C13H19ClGeN2 in P-1, No. 2 was studied in r2SCAN+rVV10, where its volume of the unit cell equals 656.6 Å³ and its number of formula units Z equals 2. Within r2SCAN, Ag2CdGeSe4 in I-4, No. 82 is found to have a volume of the unit cell of 423.7 Å³ and a number of atoms in the cell of 16. Gd2CuMnO6 in P21/c, No. 14 was studied in r2SCAN+U, where its volume of the unit cell (Z = 2) equals 225.8 Å³. Within r2SCAN, Li4GaGe3 in P4/mmm, No. 123 is found to have a volume of the unit cell (8 atoms) of 123.8 Å³. Within r2SCAN, YAlO3 in I4/mcm is found to have a volume of the unit cell (20 atoms) of 200.7 Å³ and a volume per atom of 10.04 Å³. Within r2SCAN+rVV10, RaPb2Cl6 in P-3m1, No. 164 is found to have a volume of the unit cell (Z = 1) of 272.3 Å³. Within PET-OMat-S (machine-learned potential), Zn2LaS3 in P-3m1, No. 164 (remark: doubtful: it relaxed to a cell whose proportions differ from the given one's by over 8%) is found to have a volume of the unit cell of 127.8 Å³ and a number of atoms in the cell of 6. Within r2SCAN, La2O(CN2)2 in C2/c is found to have a volume of the unit cell of 500.8 Å³ and a number of atoms in the cell of 36. Within r2SCAN+U+rVV10, K3NiMn2O6 in C2/m, No. 12 is found to have a volume of the unit cell (24 atoms) of 297.8 Å³ and a volume per atom of 12.41 Å³. C9H5N in P-1, No. 2 was studied in r2SCAN+D3(BJ), where its volume of the unit cell (Z = 2) equals 325.0 Å³. Ga5AlP6 in C222, No. 21 was studied in PBE, where its volume of the unit cell equals 500.4 Å³ and its number of atoms in the cell equals 24. Zn3SeTe2 in P3m1 was studied in Stillinger-Weber (force field), where its volume of the unit cell equals 317.2 Å³, its number of formula units Z equals 2 and its volume per atom equals 26.43 Å³.